Computed values

## AlInO2 (I4mm), +2% uniaxial strain along [110]
DFT (r2SCAN) results
min. optical phonon freq. at Γ (imag. as negative): 202.8 cm-1
average ε_∞: 4.433
zero-frequency electronic refractive index (directional average): 2.106

## cubic RhPtFeGe (F-43m)
DFT (PBEsol) results
min. optical phonon freq. at Γ (imag. as negative): -28.58 cm-1

## rhombohedral SnPbNa2Cl6 (R3)
DFT (r2SCAN) results
min. optical phonon freq. at Γ (imag. as negative): 52.42 cm-1

## monoclinic indium sesquioxide (C2/m), +1.5% [100] uniaxial strain
PET-OMAD-S (machine-learned potential) results
min. optical phonon freq. at Γ (imag. as negative): 65.60 cm-1

## In4P2BiSb (P3m1)
DFT (PBEsol) results
min. optical phonon freq. at Γ (imag. as negative): 21.09 cm-1

## copper(II) molybdate-III (P-1), ε_biax = -4.5% in the (010) plane, all other strains zero
DFT (r2SCAN) results
remark: not the ground state
min. optical phonon freq. at Γ (imag. as negative): 123.6 cm-1

## rhombohedral HgZn6S6Se (R3m)
DFT (r2SCAN) results
min. optical phonon freq. at Γ (imag. as negative): 22.88 cm-1

## rhombohedral ScLuB2O6 (R-3), -1% [0001] uniaxial strain
CAM-B3LYP results
min. optical phonon freq. at Γ (imag. as negative): 145.7 cm-1